Calculations on ordered Sn₂.₅Ge₀.₅C₂ in P3m1 with rVV10 yield a volume of the conventional unit cell (10 atoms) of 191.0 Å³. With GGA-PBEsol, we obtain for Ba₂CdTe₂F₂ in P4̄m2 a volume of the conventional unit cell (7 atoms) of 191.9 Å³ and a volume per atom of 27.41 Å³.